{"compound": "PbInClF2", "space_group": "P21/m", "method": "r2SCAN+rVV10", "unit-cell volume [Å³]": 229.4, "number of atoms in the cell": 10}
{"compound": "TiRu5Al4", "space_group": "P4/mmm", "method": "GGA-PBEsol", "unit-cell volume (Z = 1) [Å³]": 133.9}
{"compound": "RbTaF6", "space_group": "P63mc", "method": "GGA-PBE", "unit-cell volume (Z = 2) [Å³]": 537.0}
{"compound": "Ag2SnSe2Te", "space_group": "Cmc21", "method": "r²SCAN", "unit-cell volume [Å³]": 714.3, "number of formula units Z": 4}
{"compound": "Li2CuSbS4", "space_group": "Pc", "method": "PET-MAD-S 1.6 (machine-learned potential)", "unit-cell volume [Å³]": 336.7, "number of formula units Z": 2, "volume per atom [Å³]": 21.04}
{"compound": "KCdP", "space_group": "P63/mmc", "method": "r2SCAN+rVV10+SOC", "unit-cell volume [Å³]": 162.3, "number of atoms in the cell": 6}
{"compound": "D019 MgCd3", "space_group": "P63/mmc", "method": "r2SCAN+rVV10", "unit-cell volume [Å³]": 164.9, "number of formula units Z": 2}
{"compound": "NaHf4P5", "space_group": "R-3m", "method": "r²SCAN", "unit-cell volume (hexagonal axes) [Å³]": 575.7, "number of atoms in the cell": 30}
{"compound": "CsCl-type OsAl", "method": "r²SCAN", "unit-cell volume (Z = 1) [Å³]": 26.92}
{"compound": "Ba6In2Sn", "space_group": "Immm", "method": "r²SCAN", "unit-cell volume [Å³]": 1697, "number of atoms in the cell": 36}
{"compound": "LuSbI6", "space_group": "C2", "method": "r2SCAN+D4", "unit-cell volume [Å³]": 680.6, "number of atoms in the cell": 16, "volume per atom [Å³]": 42.54}
{"compound": "Cu2CdSiSe2Te2", "space_group": "C2", "method": "GGA-PBEsol", "unit-cell volume [Å³]": 392.4, "number of atoms in the cell": 16}
{"compound": "NbAl4", "space_group": "R-3m", "method": "MS1", "unit-cell volume (hexagonal axes, Z = 3) [Å³]": 253.4, "volume per atom [Å³]": 16.90}
{"compound": "Al4TeSe2S", "space_group": "Pm", "method": "MACE-MPA-0+D3(BJ) (machine-learned potential)", "unit-cell volume [Å³]": 202.7, "number of formula units Z": 1}
{"compound": "La2O(CN2)2", "space_group": "Pm", "method": "r2SCAN+rVV10", "unit-cell volume [Å³]": 130.8, "number of atoms in the cell": 9, "volume per atom [Å³]": 14.53}
{"compound": "CoCuAl2", "space_group": "Cmme", "method": "EAM (force field)", "remark": "doubtful: it relaxed to a cell whose proportions differ from the given one's by over 8%", "unit-cell volume [Å³]": 226.9, "number of atoms in the cell": 16}
{"compound": "Li3Al2", "space_group": "R-3m", "method": "GGA-PBE", "unit-cell volume (hexagonal axes) [Å³]": 243.6, "number of formula units Z": 3}
{"compound": "AuInGa4Se8", "space_group": "P-42m", "method": "GGA-PBEsol", "unit-cell volume (14 atoms) [Å³]": 346.0}
{"compound": "Ti2PdSb3", "space_group": "P-4m2", "method": "GGA-PBEsol", "unit-cell volume [Å³]": 118.3, "number of formula units Z": 1}
{"compound": "CaGaGeH", "space_group": "P3m1", "method": "GGA-PBE", "unit-cell volume (4 atoms) [Å³]": 71.60}
{"compound": "Rb2Pt3S4", "space_group": "Fmmm", "method": "GGA-PBEsol", "unit-cell volume (36 atoms) [Å³]": 887.6}
{"compound": "KCa4(BO3)3", "space_group": "Amm2", "method": "r²SCAN", "unit-cell volume (Z = 2) [Å³]": 403.2}
{"compound": "NiPdGe2Co4O8", "space_group": "C2/m", "method": "MACE-MPA-0 (machine-learned potential)", "unit-cell volume [Å³]": 352.5, "number of atoms in the cell": 32}
{"compound": "GdPd3", "space_group": "Pm-3m", "method": "r²SCAN", "unit-cell volume (4 atoms) [Å³]": 69.72, "volume per atom [Å³]": 17.43}